First-principles data

1. NaMnInS3 [R3m]: r²SCAN density ρ 3.78 g/cm^3, E_hull (compound itself excluded from the hull) 9 meV atom⁻¹, atomization energy per atom 3.70 eV/atom
2. Cs₂SrCaBr₆ [P2₁/c]: r2SCAN+rVV10 density ρ 3.82 g/cm^3, E_hull (compound itself excluded from the hull) 11 meV atom⁻¹, atomization energy per atom 3.73 eV/atom
3. CsCuO₂ [Cmcm]: r²SCAN density ρ 4.33 g/cm^3, E_hull (compound itself excluded from the hull) -78 meV atom⁻¹, atomization energy per atom 3.71 eV/atom
4. beta-osmium tetraphosphide [P1̄]: r²SCAN density ρ 6.66 g/cm^3, E_hull (compound itself excluded from the hull) -35 meV atom⁻¹, atomization energy per atom 4.80 eV/atom [experiment: density = 6.73 g/cm³ (h (triclinic), 298 K, X-ray density)]
5. Zr₂AsN [R3̄m]: r²SCAN density ρ 7.08 g/cm^3, atomization energy per atom 6.23 eV/atom, total DOS at the Fermi energy 0.194 per eV per atom
6. Pb₃LaTe₄ [Pm3̄m]: r2SCAN+rVV10 density ρ 7.60 g/cm^3, E_hull (compound itself excluded from the hull) 109 meV atom⁻¹, atomization energy per atom 3.73 eV/atom, total DOS at the Fermi energy 0.73 per eV per atom
7. VAu₃ [Pm3̄m]: r²SCAN density ρ 15.59 g/cm^3, atomization energy per atom 3.74 eV/atom, total DOS at the Fermi energy 0.67 per eV per atom
8. Na₂AuBi [F4̄3m]: r²SCAN density ρ 8.22 g/cm^3, E_hull (compound itself excluded from the hull) 83 meV atom⁻¹, atomization energy per atom 2.33 eV/atom, total DOS at the Fermi energy 0.11 per eV per atom
9. ZrOTe [P2₁3]: r2SCAN+rVV10 density ρ 7.02 g/cm^3, E_hull (compound itself excluded from the hull) 204 meV atom⁻¹, atomization energy per atom 6.00 eV/atom
10. WPo3O9 [R-3]: r2SCAN+rVV10 density ρ 8.99 g/cm^3, E_hull (compound itself excluded from the hull) 39 meV atom⁻¹, atomization energy per atom 4.66 eV/atom
11. MgCd4TeSe4 [I-4m2]: r²SCAN density ρ 5.17 g/cm^3, E_hull (compound itself excluded from the hull) 12 meV atom⁻¹
12. PdBe2 [I4/mmm]: r²SCAN density ρ 6.70 g/cm^3, E_hull (compound itself excluded from the hull) 95 meV atom⁻¹, atomization energy per atom 4.25 eV/atom, total DOS at the Fermi energy 0.31 per eV per atom
13. LiPt₃O₄ [Pm3̄n]: r²SCAN density ρ 11.96 g/cm^3, E_hull (compound itself excluded from the hull) 30 meV atom⁻¹, atomization energy per atom 4.65 eV/atom, total DOS at the Fermi energy 0.12 per eV per atom
14. LiHoO2 [P21/c]: r2SCAN+rVV10 density ρ 6.75 g/cm^3, E_hull (compound itself excluded from the hull) 17 meV atom⁻¹
15. barium gallate [P6₃22]: GGA-PBE density ρ 4.91 g/cm^3, E_hull (compound itself excluded from the hull) 28 meV atom⁻¹, atomization energy per atom 4.98 eV/atom
16. YAuS₂ [P6₃/mmc]: r2SCAN+rVV10 density ρ 5.53 g/cm^3, E_hull (compound itself excluded from the hull) 77 meV atom⁻¹, atomization energy per atom 5.04 eV/atom
17. MgCo₆P₄ [I4/mmm]: r²SCAN density ρ 6.47 g/cm^3, E_hull (compound itself excluded from the hull) 15 meV atom⁻¹, atomization energy per atom 4.49 eV/atom, total DOS at the Fermi energy 0.28 per eV per atom
18. FeScIrO6 [P3]: r2SCAN+U density ρ 6.51 g/cm^3, E_hull (compound itself excluded from the hull) 75 meV atom⁻¹
19. NpTcB₄ [Cmmm]: r²SCAN density ρ 10.11 g/cm^3, atomization energy per atom 6.52 eV/atom, total DOS at the Fermi energy 0.27 per eV per atom
20. titanite (calcium titanium silicate) [C2/c]: GGA-PBE density ρ 3.43 g/cm^3, E_hull (compound itself excluded from the hull) -8 meV atom⁻¹, atomization energy per atom 6.46 eV/atom [experiment: density = 3.5 g/cm³ (titanite)]
21. KMnWF₆ [P4mm]: r2SCAN+U density ρ 4.41 g/cm^3
22. CoTeO4 [Pnc2]: r2SCAN+rVV10 density ρ 6.36 g/cm^3, E_hull (compound itself excluded from the hull) 57 meV atom⁻¹, atomization energy per atom 4.32 eV/atom
23. Ca₃Co₄Ga₄ [I4̄3m]: r²SCAN density ρ 5.25 g/cm^3, E_hull (compound itself excluded from the hull) 72 meV atom⁻¹, atomization energy per atom 3.61 eV/atom, total DOS at the Fermi energy 0.29 per eV per atom
24. Sr₂Cu₂O₅ [Cmcm]: r²SCAN density ρ 5.56 g/cm^3, atomization energy per atom 4.58 eV/atom, total DOS at the Fermi energy 0.412 per eV per atom
25. InSnTe₂ [I4₁/amd]: r²SCAN density ρ 6.50 g/cm^3, atomization energy per atom 2.86 eV/atom, total DOS at the Fermi energy 0.40 per eV per atom
26. RbAu₂TaTe₄ [P2]: r²SCAN density ρ 6.55 g/cm^3, atomization energy per atom 3.59 eV/atom
27. SrCrF₈ [P2/m]: r2SCAN+rVV10 density ρ 3.26 g/cm^3, E_hull (compound itself excluded from the hull) 111 meV atom⁻¹, atomization energy per atom 3.97 eV/atom, total DOS at the Fermi energy 0.48 per eV per atom
28. Hg₂Ta₂O₇ [Fd3̄m]: r2SCAN+rVV10 density ρ 10.19 g/cm^3, E_hull (compound itself excluded from the hull) -26 meV atom⁻¹, atomization energy per atom 5.67 eV/atom
29. PbTiS₃ [P2₁/c]: r²SCAN density ρ 5.26 g/cm^3, atomization energy per atom 4.42 eV/atom [experiment: PbTiS3 (tetragonal): density = 5.6 g/cm³ (experimental density)]
30. CaCuAs [P6₃/mmc]: r²SCAN density ρ 4.98 g/cm^3, E_hull (compound itself excluded from the hull) -87 meV atom⁻¹, atomization energy per atom 3.90 eV/atom
31. LaIBr₂ [Pmmn]: r2SCAN+rVV10 density ρ 4.76 g/cm^3, atomization energy per atom 4.24 eV/atom
32. NbPdZn₂ [Fm3̄m]: r²SCAN density ρ 9.20 g/cm^3, E_hull (compound itself excluded from the hull) 256 meV atom⁻¹, atomization energy per atom 3.51 eV/atom, total DOS at the Fermi energy 0.60 per eV per atom